Calculated properties

| crystal | space group | theory | result |
|---|---|---|---|
| orthorhombic Sr₄TiOsO₈ | Cmmm | r2SCAN | distance between the nearest titanium and oxygen atoms 1.94 Å; distance between the nearest osmium and oxygen atoms 1.99 Å; distance between the nearest strontium and oxygen atoms 2.45 Å |
| tetragonal TaNbGe₂As₂ | P4mm | r2SCAN | nearest-neighbour spacing d(Ge–Ge) 2.54 Å; distance between the nearest niobium and arsenic atoms 2.73 Å; distance between the nearest tantalum and arsenic atoms 2.73 Å |
| tetragonal NbRh₂Ir | P4/mmm | r2SCAN | distance between the nearest niobium and iridium atoms 2.73 Å; nearest-neighbour spacing d(Rh–Rh) 2.73 Å |
| orthorhombic BaTiO₃ | C222₁ | r2SCAN | distance between the nearest titanium and oxygen atoms 1.86 Å; distance between the nearest barium and oxygen atoms 2.80 Å |